Q: What does PET-OMat-S (machine-learned potential) give for ScMn2Si2 [No. 139] (remark: without LO-TO splitting)?
A: The highest-frequency Γ mode without LO–TO splitting is 461 cm-1.

Q: What does DFT-LDA give for Cd2Si2PSbAs2 [No. 5] (+2% uniaxial strain parallel to [010]) (remark: without LO-TO splitting)?
A: The highest-frequency Γ mode without LO–TO splitting is 451 cm-1.